Computed values

SrZn₅ (space group F4̄3m) / PET-OMAD-S (machine-learned potential) / unit cell volume: 433.3 Å³ / number of atoms in the cell: 24 / volume per atom: 18.05 Å³
Ti₂CoIn (space group F4̄3m) / LDA / unit cell volume: 236.2 Å³ / number of atoms in the cell: 16
Mn6Ni16Si7 (space group Fm-3m) / r²SCAN / unit cell volume: 1342 Å³ / number of atoms in the cell: 116
Pd₅PtCu₂ (space group I4/mmm) / GGA-PBEsol / conventional cell volume (16 atoms): 221.1 Å³
In6Ga2PtO8 (space group Fm-3m) / HISS+SOC / conventional cell volume: 986.0 Å³ / number of formula units Z: 4
Nb₂Cu₃Zn (space group P6₃/mmc) / r²SCAN / unit-cell volume: 166.9 Å³ / number of atoms in the cell: 12 / volume per atom: 13.91 Å³
LiMoN₂ (space group R3m) / r²SCAN / conventional cell volume (hexagonal axes): 115.4 Å³ / number of formula units Z: 3
zircon-type ScVO₄ (space group I4₁/amd) / LDA / cell volume V: 269.7 Å³ / number of atoms in the cell: 24
Zr₂TiO₆ (space group P2₁2₁2₁) / r²SCAN / unit cell volume: 410.8 Å³ / number of atoms in the cell: 36
Cs₂Pd₂PtS₄ (space group Fmmm) / r²SCAN / unit cell volume (36 atoms): 977.9 Å³ / volume per atom: 27.16 Å³
NaLa2TaS4O2 (space group P1) / r²SCAN / unit-cell volume: 214.9 Å³ / number of formula units Z: 1 / volume per atom: 21.49 Å³
VPd₃ (space group P6₃/mmc) / r²SCAN / unit cell volume (Z = 2): 115.7 Å³
TiWRh₆ (space group P6̄m2) / r²SCAN / cell volume V (8 atoms): 111.8 Å³ / volume per atom: 13.98 Å³
Sr₂V₃O₈ (space group C2/m) / r2SCAN+U / cell volume V (26 atoms): 339.8 Å³ / volume per atom: 13.07 Å³
WPtS3Se (space group Pm) / rev-vdW-DF2 / unit cell volume (6 atoms): 117.9 Å³ / volume per atom: 19.64 Å³
Na₃VO₄ (space group Pmn2₁) / r2SCAN+U / unit cell volume: 235.2 Å³ / number of atoms in the cell: 16
LaY₃O₆ (space group Ia3̄) / r²SCAN / volume of the conventional unit cell (80 atoms): 1260 Å³
Ti2Pt2S3Se5 (space group Pm) / HSE06+D3(BJ) / cell volume V (12 atoms): 233.1 Å³
SrCoCuZn (space group R3m) / r²SCAN / volume of the conventional unit cell (hexagonal axes, Z = 3): 249.3 Å³
D022-MgAl₃ / PET-OMat-S (machine-learned potential) / volume of the conventional unit cell (Z = 2): 142.2 Å³ / volume per atom: 17.78 Å³
Sn₂GeSiO₈ (space group C2/m) / MACE-MPA-0 (machine-learned potential) / unit cell volume (24 atoms): 255.5 Å³
HfZr₃O₈ (space group P4̄m2) / AM05 / unit cell volume: 133.1 Å³ / number of formula units Z: 1
NbCuSi (space group Pnma) / r²SCAN / volume of the conventional unit cell (12 atoms): 167.2 Å³
ordered CaSe₀.₅Te₀.₅ (space group R3̄m) / r²SCAN / unit-cell volume (hexagonal axes): 350.2 Å³ / number of atoms in the cell: 12